DFT results

Q: What does MACE-MPA-0 (machine-learned potential) give for HfCo2Cu (P3m1)?
A: The volume of the conventional unit cell is 55.66 Å³, the number of formula units Z is 1 and the volume per atom is 13.91 Å³.

Q: What does r2SCAN give for Sc4Pd3Ag (P4/mmm)?
A: The cell volume is 146.8 Å³ and the number of formula units Z is 1.

Task: estimate the r2SCAN result for orthorhombic MgMn5Rh6 (Immm).
Answer: unit-cell volume (24 atoms) 337.2 Å³

Task: estimate the r2SCAN result for tetragonal Zr3CoZn (P4mm).
Answer: unit cell volume 373.8 Å³ and number of formula units Z 4